ZnMnAs2O7 [P21/c]
functional: r2SCAN+U
energy separation to the next valence band of the same spin: 0.06 eV

V3MoRu2 [Cmmm]
functional: r²SCAN
ε<sub>2</sub>^inter(0.5 eV): 78
ε<sub>2</sub>^inter(0.75 eV): 47
ε<sub>2</sub>^inter(1 eV): 72
ε<sub>2</sub>^inter(1.25 eV): 72
ε<sub>2</sub>^inter(1.5 eV): 42
ε<sub>2</sub>^inter(2 eV): 36

α-pentatantalum trisilicide
functional: r²SCAN
superconducting energy gap: 0.087 meV
London penetration depth λ<sub>L</sub>: 95 nm
coherence length: 510 nm
phonon-enhanced Sommerfeld coefficient: 11 mJ/(K² mol of formula units)
total density of states at E<sub>F</sub> (spin up + spin down): 0.41 per eV per atom
plasma frequency: 2.5 eV

CdSnSb<sub>2</sub> (cadmium tin antimonide) [I-42d, no. 122], hydrogen in an interstitial position (H<sub>i</sub>)
functional: the study of a defect (r2SCAN+rVV10, against HSE06's band edges)
defect formation energy at mid-gap under the most favorable growth conditions: 1.46 eV

C<sub>16</sub>H<sub>11</sub>NO<sub>2</sub> [P-1, no. 2]
functional: r2SCAN+rVV10
24 component of the elastic stiffness tensor in Voigt notation: 21.5 GPa
25 component of the elastic stiffness tensor in Voigt notation: 5.4 GPa
26 component of the elastic stiffness tensor in Voigt notation: 1.2 GPa
34 component of the elastic stiffness tensor in Voigt notation: 24.5 GPa
35 component of the elastic stiffness tensor in Voigt notation: 17.2 GPa
36 component of the elastic stiffness tensor in Voigt notation: 10.9 GPa

B<sub>2</sub>K<sub>2</sub>O<sub>6</sub>Zr [R-3m, no. 166], niobium-on-zirconium substitution (NbZr)
functional: r2SCAN with HSE06 band edges
300 K emission peak width (FWHM) for capture of a VBM hole by the 0 charge state: 0.80 eV

Co-Rh compound CoRh [P6<sub>3</sub>/mmc, no. 194]
functional: r²SCAN
magnetic moment: 1.4 μ_B/atom

TiO2-II [Pbcn], +2.4% uniaxial strain along [010], other dimensions held
functional: r²SCAN
E<sub>strain</sub>: 5.537 meV/atom
σ (uniaxial, tension positive): 6.970 GPa

Ga<sub>2</sub>S<sub>3</sub> (gallium sesquisulfide) [Imm2, no. 44], (010) face, top layer GaS, then S
functional: r²SCAN
change in distance of the outermost Ga atoms from the slab midplane on relaxation: -0.21 Å
change in distance of the outermost S atoms from the slab midplane on relaxation: 0.62 Å

Y<sub>2</sub>ScZrO (yttrium scandium zirconium oxide) [P4/mmm, no. 123]
functional: r²SCAN
electric field gradient (EFG) V<sub>zz</sub> at zirconium nuclei: 0.18 ×10²¹ V/m²
asymmetry parameter η of the Zr EFG tensor: 0.00
modulus of the zirconium nuclear quadrupole coupling e²Qq/h: 0.758 MHz
highest-frequency Zr NQR line: 0.227 MHz
electric field gradient (EFG) V<sub>zz</sub> at oxygen nuclei: -1.76 ×10²¹ V/m²
asymmetry parameter η of the O EFG tensor: 0.00

Al<sub>2</sub>HfO<sub>5</sub> (aluminum hafnium oxide) [Cmcm, no. 63], positive charge carriers (holes)
functional: r2SCAN with spin–orbit coupling
Seebeck coefficient S at T = 600 K and doping concentration 1e+18 cm⁻³: 724 uV/K
Seebeck coefficient S at T = 600 K and doping concentration 1e+19 cm⁻³: 527 uV/K
Seebeck coefficient S at T = 600 K and doping concentration 1e+20 cm⁻³: 334 uV/K
Seebeck coefficient S at T = 600 K and doping concentration 1e+21 cm⁻³: 169 uV/K

V5WMn4 [P4/mmm]
functional: r2SCAN with spin–orbit coupling
magnetocrystalline anisotropy coefficient: -1.14 MJ/m³

LaMn<sub>2</sub>Si (lanthanum manganese silicide) [R3m, no. 160]
functional: r²SCAN
cell volume per atom: 21 A^3/atom

BaCu<sub>2</sub>S<sub>3</sub>SeSi [P1, no. 1]
functional: GGA-PBEsol
cell volume per atom: 22 A^3/atom

KTl<sub>2</sub>Ni<sub>2</sub>F<sub>7</sub> (potassium thallium nickel fluoride) [I4/mmm, no. 139]
functional: r2SCAN+U shifted to the HSE06 gap
static index of refraction (electronic only): 1.76
optical permittivity ε<sub>opt</sub>: 3.09
refractive index n (λ = 589 nm): 1.79
zero-frequency electronic birefringence Δn(0): 0.016
birefringence at 589 nm: 0.019
Abbe number V<sub>d</sub>: 31

La<sub>2</sub>Co<sub>5</sub>B<sub>4</sub> (lanthanum cobalt boride) [C2/m, no. 12]
functional: r²SCAN
volume magnetization μ<sub>0M</sub>: 0.34 T
spin polarization of the density of states at the Fermi level: -27 %